r2SCAN+U predicts that the (100) surface of Ba2NiWO6 (Fm-3m) has a specific surface energy of 1.25 J/m².
PET-OMat-S (machine-learned potential) predicts that the (311) face of Cu3Ge (tricopper germanide) (Pm-3m) (11.0 Å thick film) has a specific surface energy of 1.13 J/m².